Simulation summary

With r²SCAN+U, we obtain for Be₂V(PO₄)₂ (space group P2₁/c, #14) a unit cell volume (26 atoms) of 261.3 Å³.
Calculations on BiNbC₂ (space group P6₃mc, #186) with PBE+D3(BJ) yield a conventional cell volume (8 atoms) of 146.7 Å³.
Calculations on RbNiAuS₂ (space group C2/m, #12) with r²SCAN+rVV10 yield a conventional cell volume (Z = 4) of 466.4 Å³.
With MACE-MPA-0+D3(BJ) (machine-learned potential), we obtain for Sr₂ScAgO₄ (space group P4/mmm, #123) a unit cell volume (8 atoms) of 136.5 Å³.
Calculations on CrTi₃Se₆ (space group R3̄, #148) with DFT (r2SCAN) yield a conventional cell volume (hexagonal axes, Z = 3) of 616.8 Å³.
With MACE-MPA-0 (machine-learned potential), we obtain for HfNbTi₂O₈ (space group P4̄m2, #115) a unit-cell volume of 128.6 Å³, a number of formula units Z of 1 and a volume per atom of 10.72 Å³.
With DFT (r2SCAN), we obtain for TaSiAs (space group Pnma, #62) a unit-cell volume (Z = 4) of 193.3 Å³.
With r²SCAN+U, we obtain for manganese dioxide (MnO₂) (space group Pa3̄, #205) a unit cell volume of 129.5 Å³, a number of atoms in the cell of 12 and a volume per atom of 10.79 Å³.
With DFT-PBEsol, we obtain for Ag₂CaSnO₄ (space group P2/m, #10) a conventional cell volume (8 atoms) of 108.3 Å³.
With DFT-PBEsol, we obtain for Ti₅VSb₂ (space group P4̄m2, #115) a unit cell volume of 133.0 Å³ and a number of atoms in the cell of 8.
Calculations on Cu2InSn (space group P4/mmm) with DFT-PBEsol yield a unit cell volume of 70.00 Å³, a number of atoms in the cell of 4 and a volume per atom of 17.50 Å³.
With DFT (r2SCAN), we obtain for Ca₂Tl₂In₂N (space group P3̄m1, #164) a unit-cell volume of 174.7 Å³ and a number of formula units Z of 1.
Calculations on AuAg₄ (space group I4/m, #87) with r²SCAN+SOC yield a unit-cell volume of 172.6 Å³ and a number of atoms in the cell of 10.
With DFT-PBEsol, we obtain for lead metavanadate (PbV₂O₆) (space group P3̄1m, #162) a conventional cell volume of 112.5 Å³ and a number of atoms in the cell of 9.
Calculations on CaZrPd₂ (space group Fm3̄m, #225) with DFT (r2SCAN) yield a unit cell volume (16 atoms) of 313.3 Å³.
With DFT (r2SCAN), we obtain for In3GaBSb5 (space group R3m) a unit cell volume (hexagonal axes) of 916.3 Å³ and a number of formula units Z of 3.